Simulation summary

According to DFT-r2SCAN, a neutral B monovacancy (V_B) in orthorhombic dimanganese boride (B-rich conditions) has an E_f (unrelaxed) of 1.87 eV and a Δμ_tot of 0.0 μB.